ScMgIr2 (#123) was studied in r²SCAN, where its plasma frequency ωp equals 6.72 eV, its square root of the mean-square Fermi velocity equals 9.16 ×10⁵ m/s, its product of electrical resistivity ρ and carrier mean free path λ equals 10.2 ×10⁻¹⁶ Ω m², its smallest principal plasma frequency equals 6.66 eV, its highest plasma frequency ωp in any direction equals 6.85 eV and its resistivity × MFP along the best axis equals 10.2 ×10⁻¹⁶ Ω m². Within r2SCAN with HSE06 band edges, As_S in KTaS5 (#14) (4e site at (0.45, 0.08, 0.05), most favorable growth conditions for the defect) is found to have a formation energy ΔEf with the Fermi level at the center of the bandgap of 1.79 eV. Within r2SCAN + SOC, electron transport in BiGaO3 (#161) is found to have a S (900 K, doping 1e+18 cm⁻³) of -690 uV/K, a S (900 K, doping 1e+19 cm⁻³) of -492 uV/K, a S (900 K, doping 1e+20 cm⁻³) of -296 uV/K and a S (900 K, doping 1e+21 cm⁻³) of -120 uV/K. perovskite SrUO3 was studied in r²SCAN, where its ρ equals 7.72 g/cc, its decomposition energy ΔEd (compound minus competing phases) equals 24 meV atom⁻¹ and its E_coh equals 6.57 eV atom⁻¹. In experiments on it, the density is 7.78 g/cm³ (perovskite, from unit-cell volume). Within r²SCAN, Y2Ag5F12 (#12) is found to have an atomic volume of 16 Å³/atom. Within r2SCAN with HSE06 band edges, N on O's site in Sr3ZnPtO6 (R-3c) is found to have a 0–0 transition energy for electron capture starting from charge state 0 of 2.54 eV, a Franck–Condon shift for electron capture at charge 0 of 0.75 eV, a mean phonon energy ħω for electron capture at q = 0 of 54 meV, a lower-bound Huang-Rhys factor for capture of an electron by the defect with charge 0 of 13.8 and a PL peak position for radiative electron capture by the 0 charge state of 1.79 eV. Within HSE06 + SOC, electron transport in CsZn2HP2O8 (#64) is found to have a largest ratio of power factor to scattering time at 300 K of 2.9 ×10¹⁰ W/(m K² s), a largest ratio of power factor to scattering time at 600 K of 8.1 ×10¹⁰ W/(m K² s) and a largest ratio of power factor to scattering time at 900 K of 14 ×10¹⁰ W/(m K² s). Within r²SCAN, fcc copper is found to have a phonon cutoff frequency of 259 cm⁻¹, a phonon band centre of 172 cm⁻¹, a Debye temperature ΘD based on the mean phonon frequency ⟨ω⟩ of 330 K, a width of the largest phonon bandgap of 0 cm⁻¹, a vibrational zero-point energy of 32.0 meV atom⁻¹ and a gravimetric heat capacity at constant volume (298 K) of 0.369 J/g·K. When it is measured, the Debye temperature is 315 K (3-layer polytype, calorimetric, Debye curve matched to heat capacity at half of 3R).